| Formula | Space group | Functional | Result |
|---|---|---|---|
| cubic Ag₂O (100) on top of tetragonal BaZrN₂ (001) | - | r2SCAN+rVV10 with HSE06 band edges | valence offset (film less substrate) -0.752 eV; conduction offset (film less substrate) -1.70 eV |
| hexagonal BBaF₁₀P | P6̄2m | DFT-r2SCAN | nearest neighbours (B–F) 1.39 Å; nearest neighbours (P–F) 1.59 Å; nearest neighbours (Ba–F) 2.59 Å |
| rhombohedral Fe₃Mg₃O₈ | R3̄m | r2SCAN+U | net moment 0.43 μB/atom |
| orthorhombic F₅Pd₂Tl | Imma | DFT-r2SCAN | net moment 0.00 μB/atom |